First-principles data

formula	space group	case	theory	energy of cleavage [J/m2]
α-PtO₂	P3̄m1, No. 164	two-dimensional structure, 4 layers	LDA	0.24
monoclinic MoWS₂Se₂	Cm, No. 8	two-dimensional structure, 1 layer	PET-OMat-S+D3(BJ) (machine-learned potential)	0.53